Computed values

PBEsol+D3(BJ) gives K2AlGaSe4 (C2) (C2 order with 33% unlike pairs) (remark: doubtful: it includes the strain energy of another functional's geometry) an energy relative to the C2 order with 100% unlike pairs of -1.030 meV/atom.